## W₂Ta₃C₅ (R3̄m, No. 166)
r²SCAN results
unit cell volume (hexagonal axes): 325.7 Å³
number of formula units Z: 3

## Ge₃As₂P (C2/m, No. 12)
r2SCAN+rVV10 results
unit cell volume (Z = 4): 547.9 Å³

## Mo₂Al (Fmmm, No. 69)
EAM (force field) results
remark: doubtful: it relaxed to a cell whose proportions differ from the given one's by over 8%
volume of the conventional unit cell (Z = 4): 196.9 Å³
volume per atom: 16.41 Å³

## W₂TeO₉ (Cmmm, No. 65)
r²SCAN results
volume of the conventional unit cell (24 atoms): 352.7 Å³

## Al₂AgCu₄ (R3m, No. 160)
EAM (force field) results
volume of the conventional unit cell (hexagonal axes): 298.4 Å³
number of formula units Z: 3
volume per atom: 14.21 Å³

## Rb₂CaZn₂S₄ (C2/m, No. 12)
PET-OMat-S (machine-learned potential) results
conventional cell volume: 464.7 Å³
number of formula units Z: 2
volume per atom: 25.82 Å³

## K₂O₂ (Cmce, No. 64)
PBE0 results
conventional cell volume (Z = 4): 304.2 Å³

## LuOI (P4/nmm, No. 129)
r2SCAN+rVV10 results
volume of the conventional unit cell: 135.2 Å³
number of atoms in the cell: 6

## Y₂AlN₃ (Immm, No. 71)
PBE results
conventional cell volume (12 atoms): 154.8 Å³
volume per atom: 12.90 Å³

## Bi₂₅FeO₃₉ (P1, No. 1)
r2SCAN+U results
cell volume V: 1075 Å³
number of formula units Z: 1

## Lu₅In₃ (P6₃/mcm, No. 193)
r²SCAN results
unit cell volume (Z = 2): 429.4 Å³
volume per atom: 26.84 Å³

## Y2AsSe (R-3m)
r²SCAN results
unit cell volume (hexagonal axes, Z = 3): 292.3 Å³
volume per atom: 24.36 Å³

## In₁₁Ta₄F₂₄ (P1̄, No. 2)
r2SCAN+rVV10 results
volume of the conventional unit cell: 700.4 Å³
number of atoms in the cell: 39

## SrYF5 (C2/m)
PBEsol results
unit cell volume: 273.2 Å³
number of formula units Z: 2

## SrNb2Au2 (I4/mmm)
HSE06 results
unit cell volume: 220.9 Å³
number of formula units Z: 2

## CsCd₄N₂As (P4/mmm, No. 123)
PBEsol results
conventional cell volume: 175.8 Å³
number of atoms in the cell: 8

## TiAl₅ (P6̄2m, No. 189)
EAM (force field) results
volume of the conventional unit cell (Z = 1): 101.3 Å³

## La₃SbSe₃ (C2, No. 5)
r2SCAN+rVV10 results
cell volume: 784.8 Å³
number of formula units Z: 4
volume per atom: 28.03 Å³

## In₂Ga₃AlN₆ (Cm, No. 8)
MACE-MPA-0 (machine-learned potential) results
unit cell volume (24 atoms): 308.2 Å³

## Ta4GaAlC2 (P-6m2)
r²SCAN results
volume of the conventional unit cell: 113.7 Å³
number of formula units Z: 1
volume per atom: 14.21 Å³

## CaLaPS (R3m, No. 160)
HSE06 results
volume of the conventional unit cell (hexagonal axes, 12 atoms): 310.1 Å³

## Ge (P43212)
PET-MAD-S 1.6 (machine-learned potential) results
unit cell volume (12 atoms): 250.1 Å³
volume per atom: 20.85 Å³

## ordered Zn₀.₅Cd₀.₅Se (P3m1, No. 156)
PET-OMAD-S (machine-learned potential) results
conventional cell volume: 100.8 Å³
number of atoms in the cell: 4

## V3Ga2C (P4132)
PBE results
cell volume V: 294.5 Å³
number of formula units Z: 4

## HfMnRhGe (F4̄3m, No. 216)
PET-OMat-S+D3(BJ) (machine-learned potential) results
unit cell volume (16 atoms): 227.5 Å³

## Mg11Mn2O13 (P-1)
r2SCAN+U results
volume of the unit cell: 249.1 Å³
number of formula units Z: 1

## Ca₃Ti₈S₁₆ (C2/m, No. 12)
r²SCAN results
unit-cell volume: 1141 Å³
number of atoms in the cell: 54
volume per atom: 21.13 Å³

## hexagonal CrSi₂
optB86b-vdW results
volume of the unit cell (9 atoms): 106.6 Å³
volume per atom: 11.84 Å³

## Rb2UWSb2O12 (P2)
r²SCAN results
unit-cell volume: 317.3 Å³
number of atoms in the cell: 18
volume per atom: 17.63 Å³

## Pb₂TeSe (R3̄m, No. 166)
r2SCAN+rVV10 results
unit cell volume (hexagonal axes): 377.4 Å³
number of formula units Z: 3

## MgCdTe₂ (Pmn2₁, No. 31)
OFR2 results
volume of the conventional unit cell: 268.3 Å³
number of formula units Z: 2

## TiIr₃Al₂ (P4/mmm, No. 123)
r²SCAN results
unit-cell volume: 83.58 Å³
number of formula units Z: 1